band alignment in G0W0 (on r²SCAN's bands) run on Ba5Nb3O12F (P63/m), (0001) surface finished: G0W0 ionization potential of the most stable surface = 7.27 eV, depth of the G0W0 conduction band minimum below the vacuum level at the most stable surface = 0.51 eV